{"compound": "NaSm3SiS7", "space_group": "No. 173", "method": "DFT (r2SCAN)", "mean electron mass [m_e]": 0.96}
{"compound": "HfZrPdS6", "space_group": "No. 1", "system": "-1% equibiaxial strain in (010)", "method": "rev-vdW-DF2", "remark": "doubtful", "mean electron mass [m_e]": 0.73}
{"compound": "Li2NiO3", "space_group": "C2/m", "method": "r2SCAN+U", "mean electron mass [m_e]": 1.90}
{"compound": "Na2TiGeO5", "space_group": "P4/nmm", "method": "DFT (r2SCAN)", "mean electron mass [m_e]": 4.60}
{"compound": "calcite-type indium borate", "method": "DFT (r2SCAN)", "mean electron mass [m_e]": 0.44}
{"compound": "C10H2I2O2S2", "space_group": "No. 14", "system": "at p = 4.5 GPa", "method": "r2SCAN+D3(BJ)", "remark": "doubtful", "mean electron mass [m_e]": 2.64}
{"compound": "CoSbAsO6", "space_group": "No. 163", "method": "r2SCAN+U", "mean electron mass [m_e]": 0.32}
{"compound": "C2H6Se6", "space_group": "No. 14", "method": "r2SCAN+D3(BJ)-ATM", "mean electron mass [m_e]": 1.52}
{"compound": "K2CaVCl6", "space_group": "No. 225", "method": "r2SCAN+U+rVV10", "mean electron mass [m_e]": 2.10}
{"compound": "C12H19Cl3O3Si2", "space_group": "No. 2", "method": "r2SCAN+rVV10", "mean electron mass [m_e]": 6.30}
{"compound": "Hg2PCl2", "space_group": "No. 12", "method": "r2SCAN+rVV10", "mean electron mass [m_e]": 0.35}
{"compound": "Mg6SSe5", "space_group": "C2/m", "method": "DFT-LDA", "remark": "doubtful", "mean electron mass [m_e]": 0.28}
{"compound": "K3Y2BiS6", "space_group": "No. 12", "method": "r2SCAN+rVV10", "mean electron mass [m_e]": 0.77}
{"compound": "Ba2SrSn2O7", "space_group": "No. 139", "method": "hybrid DFT (HSE06)", "mean electron mass [m_e]": 0.35}
{"compound": "tellurium tetraiodide (TeI4)", "space_group": "No. 141", "method": "r2SCAN+D3(BJ)", "mean electron mass [m_e]": 1.11}
{"compound": "Ga3InAlN5", "space_group": "No. 160", "method": "DFT (PBEsol)", "mean electron mass [m_e]": 0.26}